{"formula": "VBrCl", "sg": "P3m1", "xc": "r²SCAN+U+rVV10", "vanadium electric field gradient (V_zz) [×10²¹ V/m²]": -0.151, "η_Q(V)": 0.51, "magnitude of e²qQ/h at the V site [MHz]": 0.190, "frequency of the uppermost V NQR line [MHz]": 0.040, "bromine electric field gradient (V_zz) [×10²¹ V/m²]": -0.79, "η_Q(Br)": 0.96}
{"formula": "tetragonal barium silver zinc antimonide BaAgZnSb2", "sg": "I-4m2", "xc": "r²SCAN+rVV10", "barium electric field gradient (V_zz) [×10²¹ V/m²]": 3.18, "η_Q(Ba)": 0.00, "magnitude of e²qQ/h at the Ba site [MHz]": 18.2, "frequency of the uppermost Ba NQR line [MHz]": 9.08, "silver electric field gradient (V_zz) [×10²¹ V/m²]": -1.25, "η_Q(Ag)": 0.00}
{"formula": "rhombohedral cesium germanium triiodide", "xc": "r²SCAN+rVV10", "cesium electric field gradient (V_zz) [×10²¹ V/m²]": 0.86, "η_Q(Cs)": 0.00, "magnitude of e²qQ/h at the Cs site [MHz]": 0.071, "frequency of the uppermost Cs NQR line [MHz]": 0.015, "germanium electric field gradient (V_zz) [×10²¹ V/m²]": -1.47, "η_Q(Ge)": 0.00}
{"formula": "orthorhombic intermetallic Ti2Rh2Zn", "sg": "Immm", "xc": "r²SCAN", "zinc electric field gradient (V_zz) [×10²¹ V/m²]": 9.29, "η_Q(Zn)": 0.77, "magnitude of e²qQ/h at the Zn site [MHz]": 27.4, "frequency of the uppermost Zn NQR line [MHz]": 7.53}
{"formula": "monoclinic VSBr", "sg": "P21/m", "xc": "r²SCAN+rVV10", "vanadium electric field gradient (V_zz) [×10²¹ V/m²]": 3.52, "η_Q(V)": 0.41, "magnitude of e²qQ/h at the V site [MHz]": 4.42, "frequency of the uppermost V NQR line [MHz]": 0.931, "sulfur electric field gradient (V_zz) [×10²¹ V/m²]": -3.32, "η_Q(S)": 0.19}
{"formula": "monoclinic C8H7BrO3", "sg": "P21/c", "xc": "r²SCAN+rVV10", "bromine electric field gradient (V_zz) [×10²¹ V/m²]": 75.3, "η_Q(Br)": 0.15, "magnitude of e²qQ/h at the Br site [MHz]": 562, "frequency of the uppermost Br NQR line [MHz]": 282}
{"formula": "triclinic barium gallium fluoride Ba2GaF8", "sg": "P-1", "xc": "r²SCAN", "barium electric field gradient (V_zz) [×10²¹ V/m²]": -6.06, "η_Q(Ba)": 0.64, "magnitude of e²qQ/h at the Ba site [MHz]": 34.6, "frequency of the uppermost Ba NQR line [MHz]": 18.4, "gallium electric field gradient (V_zz) [×10²¹ V/m²]": 4.18, "η_Q(Ga)": 0.45}
{"formula": "tetragonal intermetallic SrCa11", "sg": "P4/mmm", "xc": "r²SCAN", "strontium electric field gradient (V_zz) [×10²¹ V/m²]": 0.22, "η_Q(Sr)": 0.00, "magnitude of e²qQ/h at the Sr site [MHz]": 1.66, "frequency of the uppermost Sr NQR line [MHz]": 0.276}